K2NiF4-type Rb₂MnF₄ by HSE06 hybrid DFT -> volume of the conventional unit cell 252.9 Å³, number of atoms in the cell 14
Ag₃SeO₃F₃ (R3, no. 146) by r2SCAN+rVV10 -> volume of the conventional unit cell (hexagonal axes, 30 atoms) 420.5 Å³
CaPd₃H (Pm-3m, no. 221) by r2SCAN meta-GGA -> volume of the conventional unit cell (Z = 1) 70.30 Å³
La₂Ni₄Zn₅ (Fmmm, no. 69) by r2SCAN meta-GGA -> volume of the conventional unit cell 737.4 Å³, number of atoms in the cell 44
Ag2CuSn (P3m1) by r2SCAN meta-GGA -> volume of the conventional unit cell 72.51 Å³, number of atoms in the cell 4, volume per atom 18.13 Å³
NiAl4 (Imma) by r2SCAN meta-GGA -> volume of the conventional unit cell (20 atoms) 306.4 Å³
CsLiSO₄ (Pnma, no. 62) by r2SCAN meta-GGA -> volume of the conventional unit cell 451.9 Å³, number of formula units Z 4
FeRh₂Al₃ (P4/mmm, no. 123) by PET-OMat-S (machine-learned potential) -> volume of the conventional unit cell 77.45 Å³, number of formula units Z 1
PbSnSTe (P4/mmm, no. 123) by PET-MAD-S 1.6 (machine-learned potential) -> volume of the conventional unit cell 119.5 Å³, number of formula units Z 1, volume per atom 29.88 Å³
α-CdSO₄ by GGA-PBEsol -> volume of the conventional unit cell 147.1 Å³, number of formula units Z 2
CrCo₃ (I4/mmm, no. 139) by r2SCAN meta-GGA (remark: doubtful) -> volume of the conventional unit cell (Z = 2) 86.83 Å³, volume per atom 10.85 Å³
CoAsP (P2₁/c, no. 14) by r2SCAN meta-GGA -> volume of the conventional unit cell 169.4 Å³, number of atoms in the cell 12
Sn5GeSi3C3 (Cm) by MACE-MPA-0 (machine-learned potential) -> volume of the conventional unit cell (24 atoms) 493.1 Å³
KInGe3Si2 (Cmc21) by r2SCAN meta-GGA -> volume of the conventional unit cell (28 atoms) 653.8 Å³
TlBa₂GdTe₄ (Fmm2, no. 42) by r2SCAN+rVV10 -> volume of the conventional unit cell (Z = 4) 1255 Å³, volume per atom 39.23 Å³
TiO₂ (Cm, no. 8) by r2SCAN meta-GGA -> volume of the conventional unit cell (Z = 6) 203.4 Å³